Computed values

r²SCAN+rVV10 predicts that BaGdAgSe3 in Cmcm has a field gradient Vzz (Gd) of 4.86 ×10²¹ V/m², a field gradient's asymmetry (Gd) of 0.11, a quadrupole coupling size (Gd) of 149 MHz and a highest NQR line (Gd) of 74.7 MHz. r²SCAN+rVV10 gives I4 K1 Tl1 Zn1 in #11 a field gradient Vzz (K) of 0.73 ×10²¹ V/m², a field gradient's asymmetry (K) of 0.90, a quadrupole coupling size (K) of 1.07 MHz, a highest NQR line (K) of 0.604 MHz, a field gradient Vzz (Tl) of -4.19 ×10²¹ V/m² and a field gradient's asymmetry (Tl) of 0.45.